First-principles data

compound	space group	functional	result
ordered Mg0.2Zn0.8O	#160	GGA-PBE	cell volume V (hexagonal axes) 370.5 Å³; number of atoms in the cell 30; volume per atom 12.35 Å³
Ba2LaNbO6	R-3	r²SCAN	cell volume V (hexagonal axes, Z = 3) 485.9 Å³
RhCo5Ni4	#156	GGA-PBEsol	cell volume V (10 atoms) 108.2 Å³; volume per atom 10.82 Å³
Au5PdSn2	Pmm2	GGA-PBE	cell volume V (8 atoms) 152.8 Å³
Ca2TiSnO6	#225	GGA-PBEsol	cell volume V 486.9 Å³; number of atoms in the cell 40
Nd2LuO4Br	#125	GGA-PBE	cell volume V 301.0 Å³; number of atoms in the cell 16; volume per atom 18.81 Å³
TiAl2Si	#63	GGA-PBEsol	cell volume V (16 atoms) 243.8 Å³; volume per atom 15.24 Å³
Sc4SnPTe2	P2/m	GGA-PBEsol	cell volume V (Z = 1) 183.0 Å³; volume per atom 22.88 Å³
Sr2PaP3	#12	r2SCAN+rVV10	cell volume V (72 atoms) 1912 Å³
TiMo5Sb2	#115	GGA-PBEsol	cell volume V 129.4 Å³; number of formula units Z 1
Ag2CuSn	#119	GGA-PBE	cell volume V (8 atoms) 143.4 Å³; volume per atom 17.93 Å³
Hf2InC MAX phase	P63/mmc	PET-MAD-S 1.6 (machine-learned potential)	cell volume V (8 atoms) 139.7 Å³
ZnCd2	Fm-3m	AM05	cell volume V (12 atoms) 255.3 Å³; volume per atom 21.27 Å³
vacancy-ordered double perovskite rubidium hexaiodoplatinate	-	rev-vdW-DF2	cell volume V (Z = 4) 1400 Å³; volume per atom 38.88 Å³
CrB-type ScSi	Cmcm	PET-OMAD-S (machine-learned potential)	cell volume V 141.0 Å³; number of formula units Z 4
La2TaN3	#71	r²SCAN	cell volume V (Z = 2) 196.0 Å³
BaAuSn2Ge	#107	HSE	cell volume V (Z = 2) 263.4 Å³
ordered Hf3In0.5Ga0.5	#123	r²SCAN	cell volume V 165.1 Å³; number of atoms in the cell 8; volume per atom 20.64 Å³
Ca2UO4	#55	r2SCAN+U	cell volume V 204.4 Å³; number of atoms in the cell 14
Ag4Al7	#12	PET-OMAD-S (machine-learned potential)	cell volume V (22 atoms) 355.5 Å³
CuInSnTe4	#82	PET-MAD-S 1.6+D3(BJ) (machine-learned potential)	cell volume V 451.3 Å³; number of atoms in the cell 14
Zr8NiPtAl2	#89	r²SCAN	cell volume V (Z = 1) 242.5 Å³
InCuSb	#216	r²SCAN	cell volume V (12 atoms) 266.1 Å³
CdCuO2	#123	GGA-PBE	cell volume V 47.83 Å³; number of atoms in the cell 4
Pa2O4S	#65	r²SCAN	cell volume V (14 atoms) 250.5 Å³
Cd2HgS3	I-4m2	PET-OMat-S (machine-learned potential)	cell volume V 317.0 Å³; number of formula units Z 2; volume per atom 26.42 Å³
In2AsSb	F-43m	GGA-PBEsol	cell volume V 2011 Å³; number of formula units Z 16
BaSrNbMoO6	#216	r²SCAN	cell volume V (40 atoms) 536.4 Å³
Mn3Al2Si	Cmmm	r²SCAN	cell volume V 152.6 Å³; number of formula units Z 2; volume per atom 12.72 Å³
MgZn2Te3	#9	r2SCAN+rVV10	cell volume V 715.7 Å³; number of formula units Z 4
boron suboxide	#166	r2SCAN+rVV10	cell volume V (hexagonal axes) 306.2 Å³; number of formula units Z 6; volume per atom 7.290 Å³
AgAuIn2N2I2	C2	GGA-PBE	cell volume V (Z = 2) 402.6 Å³